Simulation summary

1. Ti3SnO7 (space group P2_1/m): DFT-r2SCAN unit cell volume 264.0 Å³, number of atoms in the cell 22
2. Si5GeSn4 (space group I-4m2): DFT-PBEsol unit cell volume 515.5 Å³, number of formula units Z 2
3. BaCu2GeS4 (space group I222): PET-OMAD-S (machine-learned potential) unit cell volume (Z = 2) 351.0 Å³
4. ScZrSi2 (space group Amm2): DFT-r2SCAN unit cell volume 142.5 Å³, number of atoms in the cell 8